With r2SCAN+rVV10 with HSE06 band edges, we obtain for Pn-3m Cu2O(111) on P4/nmm BaHCl(001) a ΔEv (film relative to the substrate) of 1.31 eV and a ΔEc (film relative to the substrate) of -1.17 eV.

With r2SCAN+rVV10 with HSE06 band edges, we obtain for a trigonal BeF2(10-11)/monoclinic La2SiO5(010) junction a ΔEv (film relative to the substrate) of -5.24 eV and a ΔEc (film relative to the substrate) of -0.42 eV.

Calculations on a tetragonal CdAs2(100)/orthorhombic RuGa2(001) junction with r2SCAN+rVV10 with HSE06 band edges yield a ΔEv (film relative to the substrate) of -0.84 eV and a ΔEc (film relative to the substrate) of -0.52 eV.

With r2SCAN+rVV10 with dielectric-dependent hybrid r2SCAN band edges, we obtain for P-4m2 CdZnTe2(112) [zincblende (110)] on I-42d ZnSnSb2(110), fit 2 (remark: not checked against measurements) a ΔEv (film relative to the substrate) of -0.87 eV and a ΔEc (film relative to the substrate) of 0.61 eV.

With r2SCAN+rVV10 with HSE06 band edges, we obtain for a tetragonal CuGaSe2(103)/tetragonal AgAlS2(103) junction (remark: not checked against measurements) a ΔEv (film relative to the substrate) of 1.21 eV and a ΔEc (film relative to the substrate) of -0.61 eV.

With r2SCAN+rVV10 with HSE06 band edges, we obtain for a monoclinic ScNbO4(010)/tetragonal RuIn3(001) junction a ΔEv (film relative to the substrate) of -4.16 eV and a ΔEc (film relative to the substrate) of 0.42 eV.

With r2SCAN+rVV10 with HSE06 band edges, we obtain for I-42d MgSiAs2(001) on I-42d ZnSnP2(100), fit 3 (remark: not checked against measurements) a ΔEv (film relative to the substrate) of 0.03 eV and a ΔEc (film relative to the substrate) of 0.07 eV.

Calculations on a bixbyite Lu2O3(100)/tetragonal Ba2HfS4(001) junction with r2SCAN+rVV10 with HSE06 band edges yield a ΔEv (film relative to the substrate) of -1.21 eV and a ΔEc (film relative to the substrate) of 2.89 eV.